Compound; Space group; Method; Remark; Result
Mo2CoAs3; No. 71; r2SCAN+rVV10; -; magnetic moment 0.00 μB per formula unit
NbBrCl; F-43m; r2SCAN; -; total spin moment per formula unit 0.00 μB
FeRu3; C2/m; LDA; not the ground state; net magnetic moment 1.53 μB/formula unit
MnSO4; Cmcm; RPBE; in its own antiferromagnetic order; magnetic moment 0.00 μB per formula unit
CoNiCu; No. 129; r2SCAN+SOC; -; total magnetic moment 2.35 μB/formula unit
ThRhSb2; P4/nmm; PBEsol; -; total magnetic moment per formula unit 0.00 μB
Li5TiP3; No. 14; HSE06; -; total magnetic moment per formula unit 0.00 μB
RhCu47Sn16; No. 8; r2SCAN; -; M_tot 0.00 μB per formula unit
AgMnF5; No. 2; r2SCAN+U; -; magnetic moment per formula unit 3.00 μB
ThIn; No. 227; PBEsol; -; magnetic moment 0.00 μB/formula unit
LaMg4Al2; No. 65; r2SCAN; -; magnetic moment per formula unit 0.00 μB
MnPtNi2; No. 123; PBEsol+SOC; -; net moment m per formula unit 4.43 μB